Calculated properties

r2SCAN+rVV10 gives Nb2SiO7 (#4) a cell volume V (20 atoms) of 248.4 Å³.
SevenNet-l3i5 (machine-learned potential) predicts that L12 PdPt3 has a cell volume V (Z = 1) of 62.52 Å³.
r2SCAN+rVV10 gives Hf3Pt3Ge2C (#119) a cell volume V of 326.6 Å³ and a number of formula units Z of 2.
SG4 predicts that Sn3Ti3CoSeS (#174) has a cell volume V of 161.9 Å³, a number of formula units Z of 1 and a volume per atom of 17.99 Å³.
PET-MAD-S 1.6 (machine-learned potential) gives K2I2BrCl (#1) a cell volume V of 237.0 Å³ and a number of formula units Z of 1.
r²SCAN predicts that V4SiC2P (P-6m2) has a cell volume V (8 atoms) of 89.04 Å³.
HSE06+D3 predicts that TiPt2S3Se3 (#156) has a cell volume V of 186.5 Å³ and a number of formula units Z of 1.
GGA-PBEsol gives Ni2SiS4 (#227) a cell volume V of 861.9 Å³ and a number of formula units Z of 8.
MACE-MPA-0 (machine-learned potential) gives CuRhAl12 (#148) a cell volume V (hexagonal axes, 42 atoms) of 651.3 Å³ and a volume per atom of 15.51 Å³.
GGA-PBE predicts that CrTa3N4 (#166) has a cell volume V (hexagonal axes) of 248.1 Å³ and a number of formula units Z of 3.
r2SCAN+rVV10 gives LiNbO3-type magnesium metasilicate a cell volume V (hexagonal axes, Z = 6) of 249.6 Å³.
GGA-PBEsol predicts that Mg3CdZn2O6 (#8) has a cell volume V (Z = 2) of 303.6 Å³ and a volume per atom of 12.65 Å³.